compound	symmetry	case	measured	functional	remark	result
P4/nmm BiOI (001) on a F-43m SiGe (110) substrate	-	-	-	r²SCAN+rVV10 with HSE06 band edges	-	hole barrier from BiOI into SiGe -1.94 eV
Ga4NPAs2	Pm, #6	-	-	DFT (PBEsol)	-	lowest optical-branch frequency at the BZ center (negative for an imaginary mode) 62.71 cm-1
AlCuIr2	Fm-3m, #225	-	-	hybrid DFT (HSE06)	-	lowest optical-branch frequency at the BZ center (negative for an imaginary mode) 138.4 cm-1
Au3Ba3As2	Cmcm, #63	-	-	r²SCAN+rVV10	-	density of states at the Fermi energy including spin-orbit interaction 0.26 per eV per atom
RhAgF6	P-1, #2	neutral silver vacancy (V_Ag), Ag-rich	-	DFT (r2SCAN)	-	unrelaxed defect formation energy 3.23 eV; change in net magnetisation 1 Bohr magnetons
SnZr2Ca3N6	C2/m, #12	at 300 K	-	DFT (r2SCAN)	-	size of cubic forces relative to harmonic forces in per cent for classical thermal motion 13; four-phonon percentage of the total scattering rate of heat-carrying phonons 7; 100 × κ_C/(κ_P + κ_C) 7
In2CuIr2CoTi2	P-4m2, #115	-	-	DFT (r2SCAN)	-	bulk modulus K 182 GPa
Mg2SiO4	Cmc21, #36	-	Mg2SiO4 (forsterite, olivine, Pnma): band gap = 8.8 eV (approximate)	hybrid DFT (HSE06)	-	calculated direct gap E_g^dir 6.75 eV
a-SiN0.587 (ρ = 2.482 g/cm³)	-	-	-	r²SCAN+rVV10	a learned potential made the glass	k_min(300 K) in the Cahill-Pohl model 1.3 W/m·K; high-temperature k_min from the Cahill model 1.7 W/m·K; v_L 8.49 km/s; S-wave velocity 5.09 km/s
Y2Bi4S9	P-3c1	at 300 K	-	r²SCAN+rVV10	-	ω at 50% κ_ph accumulation (100 nm grains) 33 cm-1; ω at 90% κ_ph accumulation (100 nm grains) 98 cm-1
ZnCs4P2	R-3m, #166	-	-	strained cells' levels (r²SCAN, without spin-orbit coupling)	-	hole deformation potential Ξ_h 1.3 eV
Sn3TeS8	R-3m, #166	hole-type charge carriers	-	r²SCAN + spin-orbit coupling	The undoped crystal's own electrons and holes change the coefficient by 10 μV/K or more up to 10¹⁹ per cm³ at 600 K and up to 10¹⁹ at 900 K, and the second set's often at heavier doping and lower temperature too. Those values, of which some even have their sign reversed, hang on the gap, and on giving electrons and holes the same relaxation time. r2SCAN usually makes a gap too narrow. HSE06 gives these bands a gap of 0.96 eV	Seebeck coefficient S at T = 600 K and doping concentration 1e+18 cm⁻³ 254 μV K⁻¹; Seebeck coefficient S at T = 600 K and doping concentration 1e+19 cm⁻³ 493 μV K⁻¹; Seebeck coefficient S at T = 600 K and doping concentration 1e+20 cm⁻³ 305 μV K⁻¹; Seebeck coefficient S at T = 600 K and doping concentration 1e+21 cm⁻³ 109 μV K⁻¹
HfO2–Ba3Al interface	-	-	-	r²SCAN with HSE06 band edges	a learned potential made the glass; doubtful	Φ_Bp 4.67 eV
Zr3CoNi2Ga3	P-62m	-	-	DFT (PBEsol)	-	lowest optical-branch frequency at the BZ center (negative for an imaginary mode) 119.2 cm-1
SnTaS3Se	P3m1	-	-	r²SCAN+rVV10	-	lowest optical-branch frequency at the BZ center (negative for an imaginary mode) 24.12 cm-1
Fe2Ba2O5	P4/mmm, #123	-	-	r²SCAN+U	-	average Bader volume per Ba atom 22.0 Å^3; average Bader volume per Fe atom 9.3 Å^3; average Bader volume per O atom 13.3 Å^3
K2C6O4Br2·2H2O	P21/c	-	-	r²SCAN and r²SCAN+rVV10	-	high-frequency dielectric constant 3.09; ionic contribution to the dielectric constant 2.71; optical index n 1.76; birefringence 0.209; normal-incidence reflectance below the band gap 0.076; electronic polarizability 25.3 Å³ per formula unit
Sr3Ag4Au2	C2/m	-	-	DFT (r2SCAN)	-	Ag 4d PDOS per atom integrated over occupied states 9.9; centre of gravity of the occupied Ag 4d states with respect to the Fermi energy -4.95 eV; Au 5d PDOS per atom integrated over occupied states 9.9; centre of gravity of the occupied Au 5d states with respect to the Fermi energy -4.50 eV
Mo14V14O76Se	R3, #146	-	-	r²SCAN+rVV10	-	enthalpy of formation -2.16 eV per atom
ordered Mg2Ta0.5Nb0.5N3	Cm, #8	+0.8% biaxial strain in the (100) plane	-	DFT (r2SCAN)	without LO-TO splitting	highest Γ-point phonon frequency 848 cm-1
Ru3Ti5(1 1 0) slab	P4/mmm, #123	-	-	DFT (r2SCAN)	-	workfunction 4.39 eV
SrBa5Te6	C2/m, #12	-	-	r²SCAN+rVV10	-	hole mass along the b-axis 0.65 m_e; effective mass of holes in a direction inclined at 12° to [101] 0.66 m_e; effective mass of holes in a direction inclined at 12° to [10−1] 0.67 m_e
a-Si16.1Mg12.2Al11O60.8	-	-	-	r²SCAN+rVV10	a learned potential made the glass	specific heat capacity in the harmonic approximation at 500 K 1.01 J g⁻¹ K⁻¹; specific heat capacity in the harmonic approximation at 600 K 1.07 J g⁻¹ K⁻¹
Pt2NiCuO6	Cmmm, #65	-	-	r²SCAN + spin-orbit coupling	-	m_orb(Cu) for M ∥ b 0.019 Bohr magnetons; Cu orbital moment for magnetization along the c axis 0.029 Bohr magnetons